{"formula": "rutile NbO2", "xc": "vdW-DF2", "unit cell volume [Å³]": 75.71, "number of formula units Z": 2}
{"formula": "YRu2Ge2", "sg": "I4/mmm", "xc": "r2SCAN meta-GGA", "unit cell volume [Å³]": 176.4, "number of formula units Z": 2}
{"formula": "N1 Ta1", "sg": "P63/mmc", "xc": "AM05", "volume of the conventional unit cell (Z = 2) [Å³]": 41.66}
{"formula": "Ag3 Cl4 Rb1", "sg": "Pm-3m", "xc": "DFT (PBEsol)", "cell volume (Z = 1) [Å³]": 187.5, "volume per atom [Å³]": 23.44}
{"formula": "Ag3 Cu1 Sr2 Te4", "sg": "C222", "xc": "HSE06 hybrid DFT", "unit cell volume [Å³]": 544.5, "number of formula units Z": 2}
{"formula": "Ti2CuN", "sg": "Cmcm", "xc": "r2SCAN meta-GGA", "cell volume V (16 atoms) [Å³]": 192.2, "volume per atom [Å³]": 12.01}
{"formula": "Sr2LaCo3O7", "sg": "P2", "xc": "PBE+U", "volume of the conventional unit cell [Å³]": 177.1, "number of formula units Z": 1}
{"formula": "H10 N4 Ni1 O8 S2", "sg": "P-1", "xc": "r2SCAN+rVV10", "volume of the conventional unit cell (25 atoms) [Å³]": 206.5}
{"formula": "ordered TaW1.5Mo0.5", "sg": "Amm2", "xc": "r2SCAN meta-GGA", "unit cell volume (12 atoms) [Å³]": 197.3}
{"formula": "MoRe3S4Te4", "sg": "R3m", "xc": "DFT (PBE)", "cell volume V (hexagonal axes, Z = 3) [Å³]": 797.4}
{"formula": "Ir1 O8 Sc2 Y1", "sg": "Cmmm", "xc": "r2SCAN meta-GGA", "volume of the unit cell (Z = 2) [Å³]": 300.2, "volume per atom [Å³]": 12.51}
{"formula": "antifluorite Na2Se", "sg": "Fm-3m", "xc": "DFT-LDA", "unit-cell volume [Å³]": 294.7, "number of atoms in the cell": 12, "volume per atom [Å³]": 24.56}
{"formula": "Gd4 O4 Se4 Ti1", "sg": "C2/m", "xc": "r2SCAN meta-GGA", "cell volume V (Z = 2) [Å³]": 512.2}
{"formula": "Al2 As1 P1", "sg": "P-4m2", "xc": "DFT-LDA", "volume of the unit cell [Å³]": 85.14, "number of formula units Z": 1}
{"formula": "ordered Sn0.6Si0.4", "sg": "I41/amd", "xc": "HSE06 hybrid DFT", "cell volume (20 atoms) [Å³]": 568.3}
{"formula": "Cs2 I6 Li1 Sb1", "sg": "Fm-3m", "xc": "DFT-LDA", "conventional cell volume (Z = 4) [Å³]": 1521}
{"formula": "ordered Ge0.5Si0.5O2", "sg": "Cmmm", "xc": "BLYP", "volume of the conventional unit cell (12 atoms) [Å³]": 109.6}
{"formula": "I1 O7 V1 Zn2", "sg": "Pc", "xc": "r2SCAN meta-GGA", "unit cell volume (22 atoms) [Å³]": 285.1, "volume per atom [Å³]": 12.96}
{"formula": "C1 Li6 S1", "sg": "P-6m2", "xc": "DFT (PBE)", "volume of the conventional unit cell [Å³]": 99.66, "number of formula units Z": 1}
{"formula": "Ba1 Te4 Tl2", "sg": "P4/nbm", "xc": "DFT (PBEsol)", "volume of the conventional unit cell (Z = 2) [Å³]": 511.6, "volume per atom [Å³]": 36.54}
{"formula": "Ra2MnCl6", "sg": "P-3", "xc": "r2SCAN+U", "volume of the unit cell (9 atoms) [Å³]": 245.5}
{"formula": "Ru1 V5", "sg": "Cmmm", "xc": "HSE06 hybrid DFT", "cell volume [Å³]": 155.2, "number of atoms in the cell": 12}
{"formula": "Na1 Rb2 Se4 Ta1", "sg": "Fddd", "xc": "r2SCAN+rVV10", "cell volume [Å³]": 2213, "number of atoms in the cell": 64, "volume per atom [Å³]": 34.58}
{"formula": "Mo1 P2", "sg": "Pa-3", "xc": "r2SCAN meta-GGA", "volume of the unit cell [Å³]": 218.1, "number of atoms in the cell": 12}
{"formula": "Ca1 O4 Si1 Sr1", "sg": "P21/c", "xc": "r2SCAN meta-GGA", "conventional cell volume (Z = 4) [Å³]": 372.1}
{"formula": "Ir1 Ni3 Sb8", "sg": "P2/m", "xc": "r2SCAN meta-GGA", "unit-cell volume [Å³]": 259.0, "number of atoms in the cell": 12}
{"formula": "Mo3 O12 Sr5", "sg": "P21/c", "xc": "r2SCAN meta-GGA", "unit cell volume (40 atoms) [Å³]": 545.6}
{"formula": "S8 Sn1 Ti3", "sg": "P-3m1", "xc": "r2SCAN+rVV10", "unit cell volume [Å³]": 243.5, "number of atoms in the cell": 12, "volume per atom [Å³]": 20.29}
{"formula": "Ni2 O4 Sn1", "sg": "Fd-3m", "xc": "r2SCAN+U", "volume of the unit cell [Å³]": 625.0, "number of atoms in the cell": 56}
{"formula": "Cu1 La2 O6 Y1", "sg": "P2/m", "xc": "DFT (PBEsol)", "unit-cell volume (10 atoms) [Å³]": 138.1}
{"formula": "Ba5 Sb4 Te3", "sg": "P-3m1", "xc": "r2SCAN+rVV10", "unit-cell volume (Z = 1) [Å³]": 477.6}
{"formula": "pyrochlore Sc2Si2O7", "sg": "Fd-3m", "xc": "rigid-ion Morse (force field)", "conventional cell volume [Å³]": 852.7, "number of atoms in the cell": 88, "volume per atom [Å³]": 9.690}